Simulation summary

With r²SCAN+rVV10, we obtain for SSbTe2Y4 (space group P2/m) an Im ε_inter at ħω = 0.5 eV of 31, an Im ε_inter at ħω = 0.75 eV of 18, an Im ε_inter at ħω = 1 eV of 15, an Im ε_inter at ħω = 1.25 eV of 13, an Im ε_inter at ħω = 1.5 eV of 9.4 and an Im ε_inter at ħω = 2 eV of 6.5.

With r2SCAN, we obtain for CaPdY (space group I4mm) an Im ε_inter at ħω = 3 eV of 4.7 and an Im ε_inter at ħω = 5 eV of 5.8.

With r2SCAN, we obtain for AgAl4Ca2Cu3 (space group P-4m2) an Im ε_inter at ħω = 0.5 eV of 103, an Im ε_inter at ħω = 0.75 eV of 44, an Im ε_inter at ħω = 1 eV of 23, an Im ε_inter at ħω = 1.25 eV of 17, an Im ε_inter at ħω = 1.5 eV of 15 and an Im ε_inter at ħω = 2 eV of 11.

With r2SCAN, we obtain for Ga3Ir2Y (space group Cmcm) an Im ε_inter at ħω = 0.5 eV of 28, an Im ε_inter at ħω = 0.75 eV of 31, an Im ε_inter at ħω = 1 eV of 37, an Im ε_inter at ħω = 1.25 eV of 26, an Im ε_inter at ħω = 1.5 eV of 21 and an Im ε_inter at ħω = 2 eV of 18.

With r²SCAN+rVV10, we obtain for Sr2AgSb (space group Amm2) an Im ε_inter at ħω = 3 eV of 11 and an Im ε_inter at ħω = 5 eV of 5.5.

Calculations on Li3Pd2Sn (space group Fddd) with r2SCAN yield an Im ε_inter at ħω = 0.5 eV of 48, an Im ε_inter at ħω = 0.75 eV of 34, an Im ε_inter at ħω = 1 eV of 29, an Im ε_inter at ħω = 1.25 eV of 20, an Im ε_inter at ħω = 1.5 eV of 13 and an Im ε_inter at ħω = 2 eV of 13.

Calculations on CNZr4 (space group I41md) with r2SCAN yield an Im ε_inter at ħω = 0.5 eV of 35, an Im ε_inter at ħω = 0.75 eV of 26, an Im ε_inter at ħω = 1 eV of 20, an Im ε_inter at ħω = 1.25 eV of 17, an Im ε_inter at ħω = 1.5 eV of 17 and an Im ε_inter at ħω = 2 eV of 13.

With r2SCAN, we obtain for CaGe3Rh (space group I4mm) an Im ε_inter at ħω = 3 eV of 16 and an Im ε_inter at ħω = 5 eV of 7.6.

With r2SCAN, we obtain for PdPtZn4 (space group C2/m) an Im ε_inter at ħω = 0.5 eV of 41, an Im ε_inter at ħω = 0.75 eV of 19, an Im ε_inter at ħω = 1 eV of 21, an Im ε_inter at ħω = 1.25 eV of 15, an Im ε_inter at ħω = 1.5 eV of 11 and an Im ε_inter at ħω = 2 eV of 7.8.

With r2SCAN, we obtain for Sr2Pd6P (space group C2/m) an Im ε_inter at ħω = 0.5 eV of 66, an Im ε_inter at ħω = 0.75 eV of 33, an Im ε_inter at ħω = 1 eV of 24, an Im ε_inter at ħω = 1.25 eV of 20, an Im ε_inter at ħω = 1.5 eV of 17 and an Im ε_inter at ħω = 2 eV of 14.

With r2SCAN, we obtain for Ag8Ga4Y (space group I4/mmm) an Im ε_inter at ħω = 3 eV of 10 and an Im ε_inter at ħω = 5 eV of 4.7.

With r2SCAN, we obtain for Sc4RhAu3 (space group Pmmm) an Im ε_inter at ħω = 0.5 eV of 44, an Im ε_inter at ħω = 0.75 eV of 17, an Im ε_inter at ħω = 1 eV of 12, an Im ε_inter at ħω = 1.25 eV of 8.6, an Im ε_inter at ħω = 1.5 eV of 7.0 and an Im ε_inter at ħω = 2 eV of 5.8.